DFT results

compound; symmetry; method; result
rhombohedral Sr3Bi2; R-3, rhombohedral; r2SCAN meta-GGA; "unit cell volume (hexagonal axes) 1821 Å³; number of atoms in the cell 45"
LaP2; Fm-3m; r²SCAN-L; volume of the conventional unit cell (12 atoms) 318.9 Å³
w-BN; -; PET-OMat-S (machine-learned potential); "unit cell volume (4 atoms) 23.86 Å³; volume per atom 5.964 Å³"
Y4RuCu2Zn; R-3m; r2SCAN meta-GGA; "volume of the conventional unit cell (hexagonal axes) 502.1 Å³; number of atoms in the cell 24"
xenotime YPO4; -; HSE06 hybrid DFT; "cell volume 287.0 Å³; number of formula units Z 4; volume per atom 11.96 Å³"
tetragonal SrY2Ga2O7; I4/mmm, tetragonal; r²SCAN+rVV10; "cell volume V 292.8 Å³; number of formula units Z 2"
calcite-type AlBO3; -; r²SCAN+D4; cell volume V (hexagonal axes, 30 atoms) 235.8 Å³
palladosilicide (Pd2Si); -; r2SCAN meta-GGA; "volume of the unit cell 127.0 Å³; number of formula units Z 3"